Within HSE06 hybrid DFT, Mn$_{6}$ZnSnN$_{2}$ in No. 123 is found to have a theoretical band gap of 0.00 eV.

Sr$_{2}$Ca$_{2}$MnTiGe$_{2}$O$_{12}$ in No. 1 was studied in HSE06 hybrid DFT, where its theoretical band gap equals 2.81 eV.

Within HSE06+D3, In5Ga3Te4Se4 in P3m1 (-0.5% biaxial strain in the (0001) plane) is found to have a theoretical band gap of 0.83 eV.

Within DD-r2SCANH, In3AlP3As in P3m1 (-2.25% biaxial strain in the (0001) plane, other dimensions held) is found to have a theoretical band gap of 1.64 eV.

orthorhombic In$_{2}$W$_{3}$O$_{12}$ was studied in HSE06 hybrid DFT, where its theoretical band gap equals 6.15 eV.

Within HSE06 hybrid DFT, CaYAgS$_{3}$ in No. 63 is found to have a theoretical band gap of 2.57 eV.

MgCdHg$_{4}$Te$_{6}$ in No. 156 (+0.5% biaxial strain in the (0001) plane) was studied in MS2, where its theoretical band gap equals 0.00 eV.

PbMgSnTe$_{3}$ in No. 156 was studied in ωB97X, where its theoretical band gap equals 4.07 eV.

Within r2SCAN meta-GGA, HfZrSi2O8 in I-4m2 is found to have a theoretical band gap of 5.33 eV.

PbFeO(BO$_{3}$) in No. 62 was studied in r2SCAN, corrected for spin-orbit coupling, where its theoretical band gap equals 1.57 eV.

Ba2PbMnO6 in P-3m1 (spins parallel) was studied in SCAN0, where its theoretical band gap equals 3.96 eV.

Within HISS, a (100) thin film of TaGa$_{2}$Al (about 11 Å thick ({110} on the underlying tetragonal axes), with In for the outermost Al) is found to have a theoretical band gap of 0.00 eV.

Within r2SCAN meta-GGA, Sr$_{2}$CaPt$_{9}$ in No. 166 is found to have a theoretical band gap of 0.00 eV.

ordered In$_{0.5}$Al$_{0.5}$Sb in No. 122 was studied in HSE06 hybrid DFT, where its theoretical band gap equals 1.34 eV.

Within HSE06 hybrid DFT, a (110) thin film of Ta$_{2}$AuAl (about 8 Å thick, with Ga for the outermost Al) is found to have a theoretical band gap of 0.00 eV.

Within r2SCAN meta-GGA, Rb$_{3}$Ag$_{2}$HP$_{4}$O$_{14}$ in No. 2 is found to have a theoretical band gap of 0.96 eV.

Within r2SCAN+rVV10, AuInCl$_{4}$ in No. 82 is found to have a theoretical band gap of 1.94 eV.

Within PBE0, FeGe(OH)$_{6}$ in No. 1 is found to have a theoretical band gap of 4.14 eV.

Ti$_{3}$Nb$_{3}$W$_{2}$Al$_{4}$ in No. 139 was studied in WC, where its theoretical band gap equals 0.00 eV.

inverse perovskite LiSrH$_{3}$ was studied in r2SCAN meta-GGA, where its theoretical band gap equals 2.42 eV.

Within N12-SX, the Sr$_{2}$PtH$_{6}$ (1 1 0) surface in No. 64 (5.1 Å film) is found to have a theoretical band gap of 3.44 eV.

Within r2SCAN meta-GGA, CuSeO$_{3}$ in No. 61 is found to have a theoretical band gap of 1.26 eV. Measurements on CuSeO3 (phase not stated) find a band gap of 3.9 eV.

Within HSE06 hybrid DFT, MoRhCoCu in No. 216 (remark: not the ground state) is found to have a theoretical band gap of 0.00 eV.

Within HSE06 hybrid DFT, Ca$_{2}$AgAuP$_{2}$ in No. 187 is found to have a theoretical band gap of 0.00 eV.